DFT results

1. ZnGa$_{2}$Se$_{4}$ (zinc gallium selenide) in P-42m, hydrogen interstitial (H$_\text{i}$): HSE06 transition level ε(+/-) measured from the VBM 1.93 eV, transition level ε(+/-) measured down from the CBM 0.25 eV
2. BaSi(PO$_{4}$)$_{2}$ in C2/m, carbon replacing oxygen (C$_\text{O}$), 8j site at (0.02, 0.25, 0.33): HSE06 (remark: further charges may be stable) transition level ε(4+/2+) measured from the VBM 1.15 eV, transition level ε(4+/2+) measured down from the CBM 6.24 eV, transition level ε(2+/0) measured from the VBM 2.85 eV, transition level ε(2+/0) measured down from the CBM 4.55 eV, transition level ε(0/-) measured from the VBM 3.86 eV, transition level ε(0/-) measured down from the CBM 3.53 eV